Computed values

r²SCAN gives CuSc6Se3S2 in C2/m a cell volume (24 atoms) of 463.2 Å³ and a volume per atom of 19.30 Å³.

r²SCAN gives PbBiO(AsO4) in C2/m a cell volume of 481.6 Å³, a number of atoms in the cell of 32 and a volume per atom of 15.05 Å³.

GGA-PBEsol gives SmTlPb2 in P4/mmm a cell volume (4 atoms) of 109.6 Å³ and a volume per atom of 27.40 Å³.

r2SCAN+rVV10 gives GdCu8Cd3GaGe3Te4Se12 in Pm a cell volume (Z = 1) of 768.6 Å³.

AM05+U predicts that CuCoRhF6 in P312 has a cell volume of 108.8 Å³, a number of atoms in the cell of 9 and a volume per atom of 12.09 Å³.

GGA-PBEsol predicts that Sc3GaC in Pm-3m has a cell volume of 87.21 Å³ and a number of atoms in the cell of 5.

HSE predicts that Ag8CuSb3 in P3m1 has a cell volume (12 atoms) of 239.5 Å³.

GGA-PBE gives In2GaAlSb4 in P3m1 a cell volume (8 atoms) of 266.0 Å³ and a volume per atom of 33.25 Å³.

PET-MAD-S 1.6 (machine-learned potential) predicts that In3NAs2 in P3m1 has a cell volume (6 atoms) of 142.3 Å³ and a volume per atom of 23.72 Å³.

HSE gives Pb7O4(BO3)Br3 in C2/c a cell volume (Z = 8) of 3224 Å³.

TPSS predicts that Zr2Cd in I4/mmm has a cell volume (Z = 2) of 131.5 Å³.

GGA-PBEsol gives Au3Se2 in P-421m a cell volume of 218.0 Å³, a number of formula units Z of 2 and a volume per atom of 21.80 Å³.

HSE gives Ti2Ta4CN5 in P3m1 a cell volume of 125.8 Å³ and a number of formula units Z of 1.

r2SCAN+rVV10 predicts that Zn2SeS in P-42c has a cell volume (16 atoms) of 333.3 Å³.

EAM (force field) gives MoPd3 in Pmmn a cell volume of 125.1 Å³ and a number of formula units Z of 2.

GGA-PBE predicts that Na4Au2SbAs in Amm2 has a cell volume of 396.6 Å³ and a number of formula units Z of 2.